[r²SCAN+rVV10] hexagonal AlGe5Bi2 (space group No. 194): volume of the unit cell = 441.6 Å³, number of atoms in the cell = 16
[TM] tetragonal PdNi2Ga (space group No. 123): unit cell volume = 48.85 Å³, number of atoms in the cell = 4
[r²SCAN+U] monoclinic LiFeSi2O6 (space group No. 4): unit cell volume (Z = 8) = 2106 Å³
[r²SCAN] orthorhombic Ca4TlPbN2 (space group No. 38): unit cell volume = 354.9 Å³, number of atoms in the cell = 16
[PBEsol] C54 titanium disilicide: unit cell volume (Z = 8) = 332.4 Å³
[SevenNet-l3i5 (machine-learned potential)] tetragonal HfTi3O8 (space group No. 121): volume of the conventional unit cell = 249.7 Å³, number of formula units Z = 2
[HSE06] monoclinic YAgSSe (space group No. 4): conventional cell volume (Z = 2) = 185.5 Å³
[r²SCAN] Cs2NaSbO4 (space group I-4): cell volume V = 347.1 Å³, number of formula units Z = 2
[HSE06] monoclinic Cu2SiTe3 (space group No. 8): volume of the unit cell (Z = 2) = 315.7 Å³
[r²SCAN] Na2GeS3 (space group P21/c): volume of the unit cell = 562.8 Å³, number of atoms in the cell = 24
[OFR2] tetragonal trinickel aluminide (space group No. 139): volume of the unit cell (8 atoms) = 87.53 Å³
[r²SCAN] Li3CdZn2Sb3 (space group Imm2): conventional cell volume (18 atoms) = 403.2 Å³
[r²SCAN+D3(BJ)-ATM] monoclinic ZnTeO4 (space group No. 13): volume of the unit cell = 132.8 Å³, number of atoms in the cell = 12
[r²SCAN] orthorhombic La2MnO2Se2 (space group No. 36): conventional cell volume = 1164 Å³, number of atoms in the cell = 56
[PBEsol] cubic K4I3Cl (space group No. 221): unit cell volume (8 atoms) = 324.7 Å³, volume per atom = 40.58 Å³
[optB88-vdW] stannite copper zinc germanium selenide: unit cell volume = 361.3 Å³, number of atoms in the cell = 16
[PBE] hexagonal WSiC2 (space group No. 186): cell volume (Z = 2) = 94.21 Å³, volume per atom = 11.78 Å³
[r²SCAN+D3(BJ)] monoclinic Tl6Al2Ga4S3Se9 (space group No. 8): volume of the unit cell (Z = 2) = 1296 Å³
[r²SCAN] Pa2Sn5Ge (space group P4/mmm): unit cell volume (8 atoms) = 191.7 Å³
[PET-OMat-S (machine-learned potential)] rhombohedral Sr2SeTe (space group No. 166): unit cell volume (hexagonal axes) = 414.8 Å³, number of formula units Z = 3
[SevenNet-0 (machine-learned potential)] fluorite-type tin dioxide: unit cell volume = 136.3 Å³, number of formula units Z = 4
[r²SCAN+U+rVV10] orthorhombic Ti2I3Br (space group No. 31): unit cell volume = 396.0 Å³, number of formula units Z = 2
[HSE06+D3] trigonal ytterbium(II) chloride (space group No. 164): conventional cell volume = 81.39 Å³, number of formula units Z = 1, volume per atom = 27.13 Å³
[r²SCAN+rVV10] orthorhombic HfZnAl2 (space group No. 65): volume of the unit cell (Z = 2) = 129.7 Å³